Calculated properties

Formula  Space group  System  Method  Number of unpaired electrons per defect of charge +2  Number of unpaired electrons per defect of charge +1  Number of unpaired electrons per defect of charge 0  Number of unpaired electrons per defect of charge -1  Number of unpaired electrons per defect of charge -2
Cd3SeS2  Fdd2  S on Cd's site, site 16b at 0.01 0.08 0.5  r2SCAN+rVV10 with HSE06 band edges  0.00  1  0.00  1  0.00